First-principles data

We ran PET-MAD-S 1.6 (machine-learned potential) on In6Si5 (R-3c) and found that its lowest optical-branch frequency at the BZ center (negative for an imaginary mode) is 47.85 cm-1.